Simulation summary

With MACE-MPA-0 (machine-learned potential), we obtain for BaHfS3 in P3m1 a unit cell volume of 128.1 Å³ and a number of formula units Z of 1.
With MACE-MPA-0+D3(BJ) (machine-learned potential), we obtain for CdZn5S4Te2 in Cm a unit cell volume (Z = 2) of 548.7 Å³.
Calculations on Nb3SI4Br3 in P3m1 with r2SCAN+rVV10 yield a unit cell volume of 315.6 Å³ and a number of formula units Z of 1.
Calculations on Tl2Se3 in C2/c with r2SCAN+rVV10 yield a volume of the conventional unit cell of 551.4 Å³ and a number of atoms in the cell of 20.
Calculations on Au in Fm-3m with DFT (r2SCAN) yield a unit cell volume (4 atoms) of 70.29 Å³.
With MACE-MPA-0 (machine-learned potential), we obtain for TiNbC2 in R-3m a conventional cell volume (hexagonal axes) of 129.5 Å³, a number of atoms in the cell of 12 and a volume per atom of 10.79 Å³.
Calculations on CaCu2As2 in C2/m with DFT (r2SCAN) yield a unit cell volume (10 atoms) of 177.3 Å³.
Calculations on Co3Ni2Si10 in I4/mmm with DFT (PBE) yield a unit cell volume (Z = 2) of 388.4 Å³.
With hybrid DFT (HSE06), we obtain for AgCuAl2 in P6_3mc a volume of the unit cell of 124.4 Å³ and a number of formula units Z of 2.
With MACE-MPA-0 (machine-learned potential), we obtain for Y3Cu4Zn2 in C2/m a cell volume V (Z = 2) of 346.2 Å³ and a volume per atom of 19.23 Å³.
Calculations on HfPdCuSi2 in I-4m2 with TM yield a cell volume (Z = 2) of 145.7 Å³ and a volume per atom of 14.57 Å³.
With DFT (PBEsol), we obtain for BaSrHgGe in F-43m a cell volume V of 490.7 Å³ and a number of formula units Z of 4.